Computed values

CaSnS₃ (space group P4mm) was studied in SevenNet-0 (machine-learned potential), where its volume of the conventional unit cell (Z = 1) equals 132.2 Å³.
CuZr₂N₃ (space group R3m) was studied in r²SCAN, where its volume of the conventional unit cell (hexagonal axes) equals 258.7 Å³ and its number of formula units Z equals 3.
Within r2SCAN+U+rVV10, V₆O₅F₁₉ (space group P1) is found to have a volume of the conventional unit cell (30 atoms) of 358.2 Å³.
Within r²SCAN, LiAgTiF₆ (space group P321) is found to have a volume of the conventional unit cell (27 atoms) of 354.0 Å³.
Within HSE06, Ba₂ZnF₆ (space group P3̄m1) is found to have a volume of the conventional unit cell of 132.6 Å³, a number of formula units Z of 1 and a volume per atom of 14.73 Å³.
Within PBEsol, Ta₃Ni₄Cu (space group Pmmm) is found to have a volume of the conventional unit cell (8 atoms) of 105.2 Å³.
PdPt₄Ga₂Al (space group Pbam) was studied in PBE, where its volume of the conventional unit cell (16 atoms) equals 241.8 Å³.
Within r²SCAN, MgCdPd₃Si (space group R3m) is found to have a volume of the conventional unit cell (hexagonal axes, Z = 3) of 291.0 Å³ and a volume per atom of 16.17 Å³.
Within r2SCAN+rVV10, KTlWO4 (space group Pnma) is found to have a volume of the conventional unit cell of 512.7 Å³, a number of atoms in the cell of 28 and a volume per atom of 18.31 Å³.
Within optB88-vdW, InSn4Sb7 (space group P-3m1) is found to have a volume of the conventional unit cell of 368.5 Å³, a number of atoms in the cell of 12 and a volume per atom of 30.71 Å³.
vanadium aluminum carbide MAX phase was studied in rVV10, where its volume of the conventional unit cell (Z = 2) equals 96.71 Å³.
zircon-type YAsO4 (space group I41/amd) was studied in HSEsol, where its volume of the conventional unit cell equals 306.7 Å³ and its number of atoms in the cell equals 24.